Sn7Fe7F34 in C2/m by LDA+U (remark: not the ground state) -> unit cell volume 1232 Å³, number of atoms in the cell 96, volume per atom 12.84 Å³
Ga2Fe2Ca3O10 in Pc by r2SCAN+U -> unit cell volume (34 atoms) 422.3 Å³
B4N3P in Amm2 by LDA -> unit cell volume (16 atoms) 114.3 Å³, volume per atom 7.146 Å³
ZnCs2H4 in I4/mmm by GGA-PBEsol -> unit cell volume 243.8 Å³, number of atoms in the cell 14
VCdCaO4 in Cm by GGA-PBEsol -> unit cell volume (Z = 2) 188.2 Å³
PdCs2Te2 in Immm by PET-OMAD-S (machine-learned potential) -> unit cell volume (Z = 2) 371.1 Å³
WKO3F in P21/m by r²SCAN -> unit cell volume (12 atoms) 191.8 Å³
AuMgGe in F-43m by r²SCAN -> unit cell volume (Z = 4) 237.4 Å³